{"formula": "NaCd2SbTe", "sg": "P3m1", "case": "temperature: 600", "xc": "PET-MAD, anharmonic (SCPH), on a structure that the potential relaxed and DFT didn't", "F_vib(600 K, SCPH, MLIP) [meV per atom]": -250.0, "S_vib (600 K, SCPH, MLIP) [J/(mol K)]": 324.0, "SCPH stabilisation temperature with a machine-learned force field [K]": 0.0}
{"formula": "TlAgSb2Te4", "sg": "R3m", "case": "temperature: 600", "xc": "PET-MAD, anharmonic (SCPH), on a structure that the potential relaxed and DFT didn't", "F_vib(600 K, SCPH, MLIP) [meV per atom]": -278.7, "S_vib (600 K, SCPH, MLIP) [J/(mol K)]": 556.8, "lattice anharmonicity σ at 600 K (SCPH with a machine-learned force field, zero-point effects omitted)": 0.50}